Calculated properties

crystal  space group  system  measured  theory  remark  magnetic moment per atom [μB/atom]
Mo2RuCo3  R-3m  -  -  WC  -  0.51
Na2Cu2PoO6  C2/m  -  -  r2SCAN+U  -  0.00
Mn2Ga3CrO8  R-3m  -  -  r2SCAN+U  the magnetic order is undecided  0.21
BaLaF5  P21/m  -  -  r2SCAN+rVV10  -  0.00
Hf2Ti3C4  C2/m  -  -  r²SCAN  -  0.00
VPt3  Pm-3m  +2% uniaxial deformation along [111], cell otherwise fixed  unstrained VPt3 (Cu3Au type, Pm-3m): saturation moment per atom = 0.0253 μB (atomically ordered)  r²SCAN  doubtful  0.33
In2GaTe4Br  C2  -  -  r2SCAN+rVV10  -  0.00
PtV4S8  P63/mmc  -  -  r²SCAN  -  0.00
Sc6Te2S  C2/m  -  -  r²SCAN  -  0.00
Sr3CoFeO5  Cm  -  -  r2SCAN+U  -  0.00
Fe2Pd8Ir  C2/m  -  -  r²SCAN  -  0.92
La2N  P-3m1  -  -  r2SCAN+rVV10  -  0.00
Fe2Rh5Pt  I4/mmm  -  -  optB86b-vdW  -  0.95
CoNi12Au3  P4/mmm  fixed CoNi12Cu3 cell  -  r²SCAN  -  0.57
In2GeCl6  Fm-3m  -  -  r2SCAN+rVV10  -  0.00
Li3Mg2Mo3O8  I213  -  -  r2SCAN+U  -  0.00
Ti3ZnAl2  P4/mmm  -  -  r²SCAN  -  0.31
Co4Si  I4/m  -  -  r²SCAN  -  1.28
K2Tl2MnCl6  C2/m  -  -  r2SCAN+U+rVV10  -  0.00
Ce4TiO4S4  C2/m  -  -  r²SCAN  -  0.00
MgTiWO6  P42nm  -  -  r2SCAN+U  -  0.00
TiNi6Zn  P-6m2  -  -  rev-vdW-DF2  -  0.06
orthorhombic chrome carbide  -  -  -  AM05  -  0.00
VMn2  C2/m  -  -  LDA  doubtful  0.59
IrPd5As  P4/mmm  -  -  HSE06  -  0.29
WNiPd4  C2/c  -  -  r²SCAN  -  0.08
Sc5Zr3  Pmn21  -  -  r²SCAN  -  0.00
MnAu5  P-62m  -  -  MS2  -  0.74
MnCo4In3  R-3m  ε_biax = +0.5% in the (0001) plane  -  r²SCAN  -  0.94
CoPt(11-20) slab  R3m  5.3 Å thin film  -  r²SCAN  -  1.17
Ca2Mn3O8  C2/m  -  -  r2SCAN+U  -  0.69
KSr7Ti5V3N16  P4mm  -  -  r²SCAN  -  0.01